Formula & Space group & Functional & Spectral extent of optical hyperbolicity [eV] & Average interband ε₂ between 800 and 2500 nm \\
\hline
MgCu2Zn4 & I4/mmm & DFT (r2SCAN) & 0.00 & 39 \\
Cu$_5$SeS$_2$ & I4/mmm & r2SCAN+rVV10 & 0.24 & 4.1 \\
AuAg$_4$Sb & Pm & DFT (r2SCAN) & 0.00 & 46 \\
Ni$_4$MgB$_4$ & P4$_2$/n & DFT (r2SCAN) & 0.00 & 37 \\
Zn$_5$Cu$_2$La$_5$ & C2/m & DFT (r2SCAN) & 0.00 & 50 \\
SnGaAu$_3$ & P2$_1$/m & DFT (r2SCAN) & 0.00 & 50 \\
Zn$_5$Au$_6$Zr & Cmmm & DFT (r2SCAN) & 0.00 & 57 \\
La6ZnAl5 & Cmmm & DFT (r2SCAN) & 0.00 & 31 \\